First-principles data

r²SCAN predicts that trigonal YbGa<sub>2</sub>H<sub>2</sub> [P-3m1] has an absorption of a small sphere in water (400 to 700 nm) of 10 μm²/μm³ and an absorption of a small sphere in water (700 to 1350 nm) of 5.8 μm²/μm³. r²SCAN+rVV10 gives rhombohedral Al<sub>7</sub>Te<sub>10</sub> [R32] an elastic constant (C11) of 42.3 GPa, an elastic constant (C12) of 10.9 GPa, an elastic constant (C13) of 12.6 GPa, an elastic constant (C33) of 59.0 GPa, an elastic constant (C44) of 16.6 GPa and an elastic constant (C14) of -1.6 GPa. r²SCAN+rVV10 predicts that monoclinic Na<sub>2</sub>TlPaTe<sub>4</sub> [P2/m] has a hole mass (normal to the ab plane) of 0.39 m_e, a hole mass (along b) of 1.3 m_e and a hole mass (along a) of 2.6 m_e. PBEsol gives rhombohedral barium metatitanate (+2.25% axial strain in the [11-20] direction) a lowest optical phonon at the zone centre (negative if imaginary) of 106.3 cm⁻¹, a mean electronic relative permittivity of 5.876 and a long-wavelength refractive index (mean over directions) of 2.424. Experimentally, unstrained BaTiO3 (P4mm) has an electronic permittivity of 5.76 (square of refractive index) and a refractive index of 2.39 (single crystal, wavelength not explicitly stated). r²SCAN gives monoclinic Li<sub>2</sub>PaF<sub>7</sub> [C2/c] a volume of 11.8 Å³ per atom. r²SCAN gives monoclinic Y<sub>5</sub>Cu [C2/m] a states at the Fermi level of 0.88 per eV per atom. HSE06+SOC predicts that p-type conduction in triclinic TeS [P1] has a Seebeck coefficient at 300 K (doping 1e+18 per cm³) of 469 μV/K, a Seebeck coefficient at 300 K (doping 1e+19 per cm³) of 280 μV/K, a Seebeck coefficient at 300 K (doping 1e+20 per cm³) of 142 μV/K and a Seebeck coefficient at 300 K (doping 1e+21 per cm³) of 50 μV/K. LDA predicts that monoclinic C<sub>18</sub>H<sub>10</sub>Cl<sub>2</sub>Bi<sub>2</sub> [P2<sub>1</sub>/c] (remark: doubtful: it includes the strain energy of another functional's geometry) has a formation energy of 0.24 eV per atom.